compound	symmetry	functional	remark	result
Mg$_{2}$SrBa$_{3}$Si$_{4}$O$_{14}$	Cm, #8	r2SCAN meta-GGA	signs depend on the cell's orientation	second-order nonlinear coefficient d$_{12}$ 0.20 pm/V; second-order nonlinear coefficient d$_{11}$ -0.16 pm/V; second-order nonlinear coefficient d$_{32}$ -0.14 pm/V; second-order nonlinear coefficient d$_{31}$ 0.11 pm/V; second-order nonlinear coefficient d$_{13}$ 0.10 pm/V; second-order nonlinear coefficient d$_{33}$ 0.00 pm/V
Ag$_{3}$GeF$_{7}$	Cm, #8	r2SCAN meta-GGA	signs depend on the cell's orientation	second-order nonlinear coefficient d$_{33}$ 9.42 pm/V; second-order nonlinear coefficient d$_{13}$ -5.52 pm/V; second-order nonlinear coefficient d$_{31}$ 3.77 pm/V; second-order nonlinear coefficient d$_{11}$ -1.97 pm/V; second-order nonlinear coefficient d$_{32}$ -1.95 pm/V; second-order nonlinear coefficient d$_{12}$ 1.02 pm/V